Computed values

At the r2SCAN meta-GGA level, ZrNiAl amorphous alloy (atomic ratio Zr:Ni:Al = 67:26:7) (remark: a learned potential made the glass; this method failed its lab check) shows a total thermal conductivity (600 K) of 9.60 W/(m K).